Compound  Space group  System  Theory  Remark  Result
HgCdS2  Pmn21  La_Hg center  hybrid DFT (HSE06)  -  charge-state transition level (+/0) referenced to the VBM 1.24 eV; charge-state transition level (+/0) under the CBM 0.00 eV
MnAsS  P21/c  -  DFT (r2SCAN)  -  average net Bader charge per Mn atom 1.10 e; average net Bader charge per As atom -0.20 e; average net Bader charge per S atom -0.90 e
In4P3As  P3m1  (11-20) surface, 8.4 Å film  PBEsol+D3(BJ)  -  surface electron affinity χ 3.8 eV
WNi4Pd3  I4/mmm  -  DFT (r2SCAN)  -  ε_2^inter(0.5 eV) 112; ε_2^inter(0.75 eV) 92; ε_2^inter(1 eV) 77; ε_2^inter(1.25 eV) 60; ε_2^inter(1.5 eV) 43; ε_2^inter(2 eV) 31
Sc3Hf2Zr  P21/m  -  DFT (r2SCAN)  -  cell volume per atom 23 Å³ per atom
BiSb3Te6  Cm  -  r²SCAN+rVV10  -  m_e*[010] 0.12 m0; electron effective mass at 4° from the normal to the ab plane 0.15 m0; electron effective mass at 4° from the a axis 0.43 m0
Tm2OS2  P21/c  -  DFT (r2SCAN)  -  shortest Tm–O distance 2.20 angstrom; shortest Tm–S distance 2.68 angstrom
K2TlYCl6  P21/c  -  r²SCAN+rVV10  -  distance to the convex hull 34 meV atom⁻¹; cohesive energy of the solid 3.91 eV per atom; calculated density 3.20 g/cm³; energy of formation including the spin-orbit interaction -2.248 eV per atom
W(100)/monolayer ZrS3  -  -  r²SCAN+rVV10  the sheet didn't stay whole  unrelaxed W_sep 6.41 J/m^2; height of the monolayer above the substrate surface 1.80 angstrom; WF of the contact 4.22 eV; sheet-induced vacuum level shift 0.400 eV
ZrMn2O6  P-31m  at 2.5 GPa  hybrid DFT (HSE06)  not the ground state  lowest ω_opt(Γ) (< 0 if imaginary) 205.2 cm⁻¹
NaLi4Ag3F12  Im-3  -  DFT (r2SCAN)  -  Curie temperature 3.0 K; magnetic ordering temperature in the mean-field approximation 3.7 K; Curie-Weiss temperature θ_CW 3.7 K; energy width of the spin-wave spectrum 3.9 meV
C12H12AuClF6N3P  P-1  -  r²SCAN+rVV10  -  distance to the convex hull 240 meV atom⁻¹; cohesive energy of the solid 4.74 eV per atom; calculated density 2.57 g/cm³; energy of formation including the spin-orbit interaction -0.602 eV per atom
Co3Cu  R-3m  (11-20) surface, 6.1 Å film  DFT (r2SCAN)  -  DOS within ~0.2 eV of E_F 0.679 states/eV per atom; degree of spin polarisation around E_F -61.58 %; largest atomic spin magnetic moment 2.095 Bohr magnetons
La3Al2I2  P-1  neutral Al vacancy (9-fold site), 28-atom cell  DFT (r2SCAN)  -  maximum atomic displacement in the host lattice 0.171 angstrom
monoclinic ZnMoO4  -  +3% uniaxial strain along [001]  DFT-PBEsol  -  elastic strain energy 5.549 meV atom⁻¹; σ (uniaxial, tension positive) 5.515 GPa
CmCoH4  Cmcm  -  DFT (r2SCAN)  -  shortest Co–H distance 1.65 angstrom; Cm–H nearest-neighbor distance 2.32 angstrom
Ta5GaSn2  I4/mcm  -  DFT (r2SCAN)  -  cell volume per atom 18 Å³ per atom
SrCa2O3  Immm  -  DFT (r2SCAN)  -  calculated density 3.778 g/cm³; avg. NN distance r_NN 2.331 angstrom; unit-cell parameter a 3.482 angstrom; lattice parameter b 4.634 angstrom; c 11.76 angstrom; avg. NN distance at the Ca site (5 neighbors) 2.293 angstrom
K3InNb2O8  P-3m1  -  HSE06+BSE  -  binding energy of the lowest Q = 0 exciton 1.446 eV; excitation energy of the lowest-lying bright excitonic state 4.534 eV; n(589 nm) with excitonic effects 1.886
ZrSn2S3Se3  P3m1  on the lattice of ZrPt2S3Se3  evGW0@r²SCAN  -  calculated energy band gap 0.6 eV
SrLiSeF  P4/nmm  -  DFT-PBEsol  -  low-frequency dielectric constant 10
PdRe2O8  C2221  -  vdW-DF3-opt2  -  calculated density 5.97 g/cm³
ScGaO3  P63/mmc  -  DFT (r2SCAN)  -  mean longitudinal optical phonon energy 72 meV
Suzuki phase Li6MgBr8  -  free holes  r²SCAN + spin-orbit coupling  -  peak thermoelectric power factor per relaxation time at 300 K 14 ×10¹⁰ W/(m K² s); peak thermoelectric power factor per relaxation time at 600 K 29 ×10¹⁰ W/(m K² s); peak thermoelectric power factor per relaxation time at 900 K 40 ×10¹⁰ W/(m K² s)
amorphous Hf54Ta46 oxide  -  -  DFT (r2SCAN)  a learned potential made the glass  static relative permittivity 20.054
K2SnHfSe4  P2/m  +1.12% shear strain between [100] and [010]  HISS+SOC  -  calculated smallest direct gap 0.886 eV; elastic strain energy 0.354 meV atom⁻¹; shear stress component 0.359 GPa
LaNbAl4  F-43m  -  DFT (r2SCAN)  -  cell volume per atom 19 Å³ per atom
dolomite-type BaTi(BO3)2  -  Sm_Ba center, in the growth that favours it most  r²SCAN with HSE06 band edges  further charges may be stable; The perfect crystal gains by a distortion that a defect or a carrier set off in another calculation, so it is probably unstable at 0 K, and these numbers are for the undistorted form  formation energy at the VBM for charge state +1 -2.35 eV
C14 Laves phase ErTc2  -  -  DFT (r2SCAN)  -  ε_2^inter(3 eV) 18; ε_2^inter(5 eV) 8.2
RbCdAsO4  R-3  -  DFT (r2SCAN)  -  distance to the convex hull 0.0 meV atom⁻¹; cohesive energy of the solid 3.93 eV per atom; calculated density 4.49 g/cm³
CuTi(PO4)2  P1  -  r²SCAN+U  -  VBM offset between the two spin channels 0.37 eV; onset of opposite-spin states above the bottom of the conduction band 1.55 eV
YHfGa3  Cmcm  -  DFT (r2SCAN)  -  average net Bader charge per Y atom 1.63 e; average net Bader charge per Hf atom 1.37 e; average net Bader charge per Ga atom -1.00 e